Simulation summary

barium actinium neptunium nitride BaAcNpN4 (space group No. 107) by r2SCAN -> E_form -1.23 eV per atom
tungsten molybdenum oxide WMoO6 (space group No. 65) by PBEsol -> E_form -2.07 eV per atom
MnN2Cl2 (space group C2/m) by r2SCAN+rVV10 -> E_form -1.01 eV per atom
BaZnGa3 intermetallic (space group No. 107) by HSE06 -> E_form -0.42 eV per atom
erbium lutetium telluride ErLuTe2 (space group No. 166) by PBEsol -> E_form -1.19 eV per atom
Fe8Co2GaSn (space group I4/mmm) by PET-OMat-S (machine-learned potential) -> E_form 0.03 eV per atom
Y2Sc4AlIn3N10 (space group C2) by LDA (remark: doubtful: it includes the strain energy of another functional's geometry) -> E_form -1.66 eV per atom
CuAu-ordered copper indium ditelluride (space group No. 115) by HSE06 -> E_form -0.43 eV per atom [experiment: CuInTe2 (I-42d): formation enthalpy -107.1 kJ/mol]